DFT results

- europium gadolinium oxide EuGd2O4 (Fd-3m, No. 227): DFT (r2SCAN) convex hull distance ΔE_hull 36 meV atom⁻¹, cohesive energy per atom 6.57 eV per atom, theoretical density 7.35 g/cc
- C22H26Br2CuN2O4 (P-1, No. 2): r2SCAN+rVV10 opposite-spin valence band edge below the VBM 0.07 eV, absolute difference between majority- and minority-spin CBM energies 0.89 eV
- In0.6875Ga0.3125As/In0.25Al0.75As0.8125Sb0.1875 on InP(001): HSE06 + SOC electron barrier from the first layer into the second layer 0.967 eV, hole barrier from the first layer into the second layer 0.207 eV, computed energy gap of the first layer 0.477 eV, computed energy gap of the second layer 1.65 eV
- BaCaZn (Cmcm): r2SCAN+rVV10 formation energy per atom -0.1 eV per atom
- Th2AsI2 (P-3m1, No. 164): r2SCAN+rVV10 partial DOS of Th 6d states at EF per eV and Th atom 0.63, partial DOS of Th 5f states at EF per eV and Th atom 0.36, partial DOS of As 4s states at EF per eV and As atom 0.001, partial DOS of As 4p states at EF per eV and As atom 0.029, partial DOS of I 5p states at EF per eV and I atom 0.035
- lithium iron fluoride LiFeF4 (Cmmm, No. 65): DFT-PBEsol average volume per atom 11 Å³ per atom
- BaAg2GeSe3S (Cm, No. 8): DFT (r2SCAN) a 8.356 Å, lattice parameter b 10.04 Å, lattice parameter c 6.469 Å, theoretical density 5.528 g/cc, average nearest-neighbor distance 2.508 Å, angle between the a and c axes of the conventional cell 129.7 degrees
- Ag2HgBr2I2 (P1): GFN1-xTB (tight binding) frequency of the lowest Γ-point optical mode (negative values denote imaginary frequencies) 37.66 cm-1
- mercury gallium tin arsenide HgGa2SnAs4 (I-42m, No. 121): DFT (r2SCAN) frequency of the lowest Γ-point optical mode (negative values denote imaginary frequencies) 44.35 cm-1, κl,avg (300 K) 5.133 W m⁻¹ K⁻¹, κph ∥ c at 300 K 4.506 W m⁻¹ K⁻¹, average κL at 300 K (isotopically pure) 5.184 W m⁻¹ K⁻¹
- Mn3CoSb5 (P63mc): r2SCAN+rVV10 (remark: the magnetic order is undecided) net spin moment 0.0 μB/atom
- yttrium iridium silicide Y3IrSi2 (Pnma, No. 62): DFT (r2SCAN) partial DOS of Y 4d states at EF per eV and Y atom 0.52, partial DOS of Ir 5d states at EF per eV and Ir atom 0.40, partial DOS of Si 3p states at EF per eV and Si atom 0.33
- HoCoSi2 (Cmcm): DFT (r2SCAN) optical absorption per unit volume of a small spherical particle in water between 400 and 700 nm 17 μm²/μm³, optical absorption per unit volume of a small spherical particle in water between 700 and 1350 nm 7.9 μm²/μm³